compound	space group	method	remark	result
Li3Ge2	P4/mbm	PET-OMat-S (machine-learned potential)	-	conventional cell volume (10 atoms) 169.7 Å³
Cr2Au5Si	Pbam	PET-OMat-S (machine-learned potential)	not the ground state	volume of the conventional unit cell (16 atoms) 271.3 Å³